{"formula": "Mn₃PtS₈", "sg": "R3̄m", "xc": "r2SCAN+rVV10", "energy above the ground-state hull [meV per atom]": 23, "cohesive energy [eV/atom]": 4.11, "density ρ [g/cm³]": 4.51, "ΔHf (incl. SOC) [eV/atom]": -0.689}
{"formula": "Cs2BaCd2S4", "sg": "C2/m", "xc": "r2SCAN+rVV10", "energy above the ground-state hull [meV per atom]": 11, "cohesive energy [eV/atom]": 3.49, "density ρ [g/cm³]": 4.43}
{"formula": "Na₄HfTe₄", "sg": "I4̄2m", "xc": "r2SCAN+rVV10", "energy above the ground-state hull [meV per atom]": 111, "cohesive energy [eV/atom]": 3.34, "density ρ [g/cm³]": 3.82, "ΔHf (incl. SOC) [eV/atom]": -0.980}
{"formula": "C₂₂H₁₇P", "sg": "P2₁", "xc": "r2SCAN+rVV10", "energy above the ground-state hull [meV per atom]": 175, "cohesive energy [eV/atom]": 5.28, "density ρ [g/cm³]": 1.36}
{"formula": "BaGeSe2", "sg": "Pmc21", "xc": "r2SCAN+rVV10", "energy above the ground-state hull [meV per atom]": 82, "cohesive energy [eV/atom]": 4.24, "density ρ [g/cm³]": 5.31}
{"formula": "Co₃(BO₃)(PO₄)", "sg": "Cm", "xc": "r2SCAN+U", "energy above the ground-state hull [meV per atom]": 5, "density ρ [g/cm³]": 4.14}
{"formula": "C₁₂H₃₀Cl₃CoN₆", "sg": "R3̄", "xc": "r2SCAN+rVV10", "energy above the ground-state hull [meV per atom]": 122, "cohesive energy [eV/atom]": 4.11, "density ρ [g/cm³]": 1.61}
{"formula": "AgSbBr₄", "sg": "C2/c", "xc": "r2SCAN+rVV10", "energy above the ground-state hull [meV per atom]": 15, "cohesive energy [eV/atom]": 2.55, "density ρ [g/cm³]": 5.04, "ΔHf (incl. SOC) [eV/atom]": -0.564}
{"formula": "BiInSe₃", "sg": "R3m", "xc": "r2SCAN+rVV10", "energy above the ground-state hull [meV per atom]": 4, "cohesive energy [eV/atom]": 3.21, "density ρ [g/cm³]": 6.85, "ΔHf (incl. SOC) [eV/atom]": -0.501}
{"formula": "Rb₂IrO₂F₄", "sg": "C2/m", "xc": "DFT-r2SCAN", "energy above the ground-state hull [meV per atom]": 25, "cohesive energy [eV/atom]": 3.97, "density ρ [g/cm³]": 5.30, "ΔHf (incl. SOC) [eV/atom]": -2.008, "binding energy per atom relative to free atoms (SOC included) [eV/atom]": 3.91}
{"formula": "K₇O₂I₂Br", "sg": "I4/mmm", "xc": "r2SCAN+rVV10", "energy above the ground-state hull [meV per atom]": 5, "cohesive energy [eV/atom]": 2.90, "density ρ [g/cm³]": 2.87, "ΔHf (incl. SOC) [eV/atom]": -1.521}
{"formula": "K₃VCl₇", "sg": "Cm", "xc": "r2SCAN+U+rVV10", "energy above the ground-state hull [meV per atom]": 77, "density ρ [g/cm³]": 2.25}